Lu6FeSb2 (P-62m) by r2SCAN → average imaginary part of the interband relative permittivity (800–2500 nm) 28